| formula | symmetry | theory | density [g/cm³] | cohesive energy [eV/atom] |
|---|---|---|---|---|
| Li3LuF6 | P-31c | r²SCAN | 4.83 | 5.04 |